Computed values

At the SOGGA11 level, ordered Ca3In0.5Ga0.5O (#225) (remark: doubtful: the cell and its end members may not have kept one structure) shows an enthalpy of mixing ΔH_mix from the Pm-3m end members Ca3InO and Ca3GaO of 2.110 meV/atom.